First-principles data

chalcopyrite NaPN₂ | r²SCAN | ρ: 3.16 g cm⁻³